The (101) surface of Ag2InBS4 [I-4] (ending in Ag over S, from the bulk band edges) was studied in r²SCAN, where its surface electron affinity χ equals 4.18 eV.

Within r²SCAN, the (010) surface of Sr2GeO4 [P21/c] (ending in half a plane of Sr over O, from the bulk band edges) is found to have a surface electron affinity χ of 0.24 eV.

The (10-11) surface of Sr6YRh(BO3)6 [R-3] (ending in half a plane of YO2 over B, from the bulk band edges) was studied in HSE06, where its surface electron affinity χ equals 1.63 eV.

Within r²SCAN, a free-standing 2D crystal of ordered ZrSe0.75Te1.25 is found to have an electron affinity χ of 4.92 eV.

Within HSE06, the (11-1) face of ordered CuGaTe0.5S1.5 [C2, no. 5] (terminated by Cu over 2 S, from the bulk band edges) is found to have a surface electron affinity χ of 3.98 eV.

Within BEEF-vdW, the (001) surface of CuZn2P2O8 [P-1] (6.1 Å film) is found to have a surface electron affinity χ of 6.73 eV.

Within PBEsol, the (001) face of Ba2HfO4 (barium hafnium oxide) [I4/mmm, no. 139] (20.0 Å film) (remark: doubtful) is found to have a surface electron affinity χ of 1.06 eV.

Within r²SCAN, the (110) surface of Y3AsO6 [Cmc21] (ending in Y over O, from the bulk band edges) is found to have a surface electron affinity χ of 1.78 eV.